{"formula": "MnCu₅P", "sg": "P4/mmm, No. 123", "xc": "PBEsol", "remark": "another spin order may be lower", "total spin moment [μB/formula unit]": 4.26}
{"formula": "Sr₂GaBr", "sg": "P2₁/m, No. 11", "xc": "r2SCAN+rVV10", "magnetic moment [μB/formula unit]": 0.00}
{"formula": "Pb₂CoN₂", "sg": "I4/mmm, No. 139", "xc": "TPSS", "remark": "not the ground state", "net moment per formula unit [μB]": 2.38}
{"formula": "alpha-Be₃N₂", "xc": "r2SCAN", "magnetic moment [μB per formula unit]": 0.00}
{"formula": "MnSe", "sg": "P6₃mc, No. 186", "xc": "TPSSh", "remark": "not the ground state", "total spin moment per formula unit [μB]": 5.0}
{"formula": "Ba₃RuFe₂Se₉", "sg": "P3̄m1, No. 164", "xc": "LDA", "remark": "another spin order may be lower", "net magnetic moment [μB per formula unit]": 8.98}
{"formula": "UPtGa₅", "sg": "P4/mmm, No. 123", "xc": "WC", "remark": "doubtful; other calculations of this phase find no net moment", "magnetic moment per formula unit [μB]": 0.74}
{"formula": "CoCu", "sg": "P6̄m2, No. 187", "xc": "LDA", "net moment per formula unit [μB]": 1.43}
{"formula": "Ba2SiTe2S2", "sg": "P21/m", "xc": "r2SCAN+rVV10", "total magnetic moment per formula unit [μB]": 0.00}
{"formula": "YbGaAl", "sg": "P6₃mc, No. 186", "xc": "r2SCAN", "net moment [μB per formula unit]": 0.00}
{"formula": "CsThPa₂O₃N₃", "sg": "C2/m, No. 12", "xc": "r2SCAN+rVV10", "total spin moment per formula unit [μB]": 0.00}
{"formula": "Rb₂AgHgF₆", "sg": "I4/mmm, No. 139", "xc": "r2SCAN", "net moment per formula unit [μB]": 1.0}
{"formula": "W₂CrO₉", "sg": "P4/mmm, No. 123", "xc": "PBEsol", "magnetic moment per formula unit [μB]": 0.31}
{"formula": "CrGeTe2", "sg": "Pnnm", "xc": "LDA", "remark": "another spin order may be lower", "magnetic moment [μB per formula unit]": 4.00}
{"formula": "RuNbO₄", "sg": "Cmmm, No. 65", "xc": "PBEsol", "total spin moment per formula unit [μB]": 0.21}
{"formula": "Y₂C₃Te", "sg": "C2/m, No. 12", "xc": "r2SCAN+rVV10", "net magnetic moment [μB/formula unit]": 0.00}
{"formula": "TiV₃O₈", "sg": "Cmmm, No. 65", "xc": "HSE06", "remark": "another spin order may be lower", "total spin moment [μB/formula unit]": 3.0}
{"formula": "MgV₂O₅", "sg": "Cmcm, No. 63", "xc": "LDA+U", "remark": "other calculations of this phase find no net moment", "net moment [μB/formula unit]": 2.0}
{"formula": "Be2V2GeO7", "sg": "P-421m", "xc": "r2SCAN", "total magnetic moment [μB/formula unit]": 0.00}
{"formula": "Rb₁₆K₁₆NaO₈Cl₁₅", "sg": "P2, No. 3", "xc": "r2SCAN+rVV10", "total spin moment [μB/formula unit]": 0.00}
{"formula": "EuRh₂As₂", "sg": "I4/mmm, No. 139", "xc": "r2SCAN", "total spin moment per formula unit [μB]": 0.00}
{"formula": "matlockite-type CaIF", "xc": "r2SCAN+rVV10", "magnetic moment [μB/formula unit]": 0.00}
{"formula": "CeIrAlH2", "sg": "P63/mmc", "xc": "r2SCAN", "net magnetic moment [μB per formula unit]": 0.00}
{"formula": "AgRu", "sg": "P4/mmm, No. 123", "xc": "AM05", "total spin moment [μB per formula unit]": 0.00}
{"formula": "Sr₂MgAs₂", "sg": "Cmc2₁, No. 36", "xc": "HSEsol", "magnetic moment [μB per formula unit]": 0.00}
{"formula": "fluorite ThO₂", "xc": "r2SCAN+U", "total magnetic moment [μB per formula unit]": 0.00}
{"formula": "Ba₃ZrO₅", "sg": "P6₃/mmc, No. 194", "xc": "r2SCAN", "magnetic moment [μB/formula unit]": 0.00}
{"formula": "alpha-Cu3V2O8", "sg": "P-1", "xc": "r2SCANh", "total spin moment [μB per formula unit]": 0.00}
{"formula": "NpCo₂Si₂", "sg": "I4/mmm, No. 139", "xc": "LDA", "remark": "not the ground state; doubtful: the run may have ended in a false, metastable or unconverged electronic or spin state", "magnetic moment per formula unit [μB]": 0.17}
{"formula": "TaTi₃Pt₂Al₆", "sg": "P3m1, No. 156", "xc": "PBEsol", "net moment [μB per formula unit]": 0.33}
{"formula": "Fe₂NiSn", "sg": "Ama2, No. 40", "xc": "PBE", "remark": "another spin order may be lower", "total magnetic moment per formula unit [μB]": 4.94}
{"formula": "ZnFe2(AsO4)2(OH)2", "sg": "P21/c", "xc": "r2SCAN+U", "magnetic moment per formula unit [μB]": 0.00}